At the r2SCAN level, Na3Mn2ThSe6 (C2/m) shows a magnetic moment of 9.0 μB/formula unit.
At the r2SCAN+U level, Mn4Pd9O26 (C2/m) shows a net moment of 0.00 μB/formula unit.
At the r2SCAN level, Al2Sr8Zn (C2/m, no. 12) shows a total spin moment of 0.00 μB/formula unit.
At the r2SCAN level, AlO3Y (Cmcm, no. 63) shows a magnetic moment per formula unit of 0.00 μB.
At the MS-PBEl level, VCo5Ga6 (Immm) (remark: another spin order may be lower) shows a magnetic moment per formula unit of 4.07 μB.
At the r2SCAN level, C2FeMgO6 (R-3, no. 148) (remark: the magnetic order is undecided) shows a total spin moment of 4.0 μB/formula unit.
According to r2SCAN, Pu2S6Tl3V (C2/m, no. 12) has a magnetic moment of 12.0 μB per formula unit.
At the r2SCAN level, LiPS3 (C2/m, no. 12) shows a magnetic moment per formula unit of 0.00 μB.
According to r2SCAN, InNb6Rh (Pm-3, no. 200) has a magnetic moment per formula unit of 0.00 μB.
At the r2SCAN level, Ba2PdAg (Fm-3m) shows a net magnetic moment of 0.00 μB per formula unit.
At the r2SCAN level, Pd4RuTi3 (P4/mmm, no. 123) shows a net moment of 0.00 μB/formula unit.
At the PBE level, O4SrW (I-42m, no. 121) shows a M_tot per f.u. of 0.00 μ_B.
At the r2SCAN+rVV10 level, SnTb5Te5 (Cm, no. 8) (remark: 4f moments left out) shows a net moment per formula unit of 0.00 μB.
At the r2SCAN level, CaHPd2 (I4/mmm, no. 139) shows a total spin moment of 0.00 μB per formula unit.
At the RPBE level, Co3Fe2Ni3 (P4mm, no. 99) (remark: another spin order may be lower) shows a magnetic moment of 12.08 μB per formula unit.
According to r2SCAN, CoCl2·2H2O (Cmce, no. 64) has a total magnetic moment of 0.00 μB/formula unit.